{"formula": "orthorhombic VCu", "sg": "Cmmm, no. 65", "xc": "PET-OMAD-S (machine-learned potential)", "unit cell volume (Z = 4) [Å³]": 98.00}
{"formula": "rocksalt copper(I) bromide", "xc": "DFT (PBEsol)", "unit cell volume [Å³]": 146.0, "number of atoms in the cell": 8}
{"formula": "LiTb2RuO6", "sg": "P21/c", "xc": "r2SCAN+rVV10", "unit cell volume [Å³]": 223.8, "number of atoms in the cell": 20}
{"formula": "monoclinic Bi2GaSbTe6", "sg": "Cm, no. 8", "xc": "PBE+D3(BJ)", "unit cell volume [Å³]": 653.5, "number of atoms in the cell": 20}
{"formula": "Ta4Ag7PdCu4", "sg": "I4mm", "xc": "r2SCAN meta-GGA", "unit cell volume (32 atoms) [Å³]": 502.5}
{"formula": "inyoite (CaB3O3(OH)5·4H2O)", "xc": "rVV10", "unit cell volume (116 atoms) [Å³]": 961.6}
{"formula": "tetragonal Hf2VMoN4", "sg": "P4mm, no. 99", "xc": "DFT (PBE)", "remark": "not the ground state", "unit cell volume (8 atoms) [Å³]": 86.38}
{"formula": "tetragonal Ta3Te2", "sg": "I4/mmm, no. 139", "xc": "r2SCAN+rVV10", "unit cell volume (10 atoms) [Å³]": 224.0, "volume per atom [Å³]": 22.40}
{"formula": "CuAl7", "sg": "Pmmm", "xc": "HSE12s", "unit cell volume [Å³]": 125.7, "number of atoms in the cell": 8}
{"formula": "cubic Mg3PH3", "sg": "Pm-3m, no. 221", "xc": "DFT-LDA", "unit cell volume [Å³]": 108.1, "number of atoms in the cell": 7, "volume per atom [Å³]": 15.44}
{"formula": "B7As2Sb5", "sg": "R3m", "xc": "HSE06 hybrid DFT", "unit cell volume (hexagonal axes) [Å³]": 699.2, "number of formula units Z": 3, "volume per atom [Å³]": 16.65}
{"formula": "monoclinic lithium niobate", "sg": "C2/c, no. 15", "xc": "DFT (PBEsol)", "unit cell volume (Z = 8) [Å³]": 477.2, "volume per atom [Å³]": 11.93}
{"formula": "tetragonal BaSrHf2O6", "sg": "P4/mmm, no. 123", "xc": "r2SCAN+rVV10", "unit cell volume (10 atoms) [Å³]": 140.4}
{"formula": "tetragonal Mg2NbN3", "sg": "I4/m, no. 87", "xc": "r2SCAN meta-GGA", "unit cell volume (48 atoms) [Å³]": 756.0}
{"formula": "rhombohedral CeNdOsI", "sg": "R3m, no. 160", "xc": "r2SCAN+rVV10", "unit cell volume (hexagonal axes, 12 atoms) [Å³]": 348.6}
{"formula": "γ-lithium metaborate", "xc": "DFT (PBEsol)", "unit cell volume (Z = 4) [Å³]": 114.4}